Calculated properties

[r2SCAN] B1 scandium monosulphide, (111)-oriented surface, terminated by a half layer of Sc, with S beneath: surface energy = 1.49 J/m2
[r2SCAN] BaRh₂B₂ (I4/mmm, tetragonal), (101)-oriented surface, B-terminated, with Rh beneath: surface energy = 1.49 J/m2
[r2SCAN] Ta₃Ni₂Si (Fd3̄m, cubic), (210)-oriented surface, spin polarization neglected: surface energy = 2.89 J/m2
[r2SCAN] MoZn7 (Fm-3m), (110) surface, ending in half a plane of Zn over MoZn3: surface energy = 1.36 J/m2
[r2SCAN] Hf₉GaGe₄ (I4/mcm, tetragonal), (116)-oriented surface: surface energy = 2.00 J/m2
[r2SCAN] CaMg₇Cd₈Te₄Se₁₂ (P1, triclinic), (012)-oriented surface: surface energy = 0.39 J/m2
[r2SCAN] Zr₄GeSi (P4/mcc, tetragonal), (101)-oriented surface, terminated by 2 Zr, with GeSi beneath: surface energy = 2.02 J/m2
[r2SCAN] HoRh2Sn (I4/mmm), (301) surface: surface energy = 1.41 J/m2
[r2SCAN+rVV10] CsTmCoS₃ (Cmcm, orthorhombic), (010)-oriented surface: surface energy = 0.42 J/m2
[r2SCAN] CuGaTeS (Cc, monoclinic), (111̄)-oriented surface: surface energy = 0.42 J/m2
[r2SCAN] Al₇CrO₁₂ (R3̄, rhombohedral), (123̄2)-oriented surface: surface energy = 2.01 J/m2
[r2SCAN] Sc₂Al (P6₃/mmc, hexagonal), (213̄0)-oriented surface: surface energy = 1.42 J/m2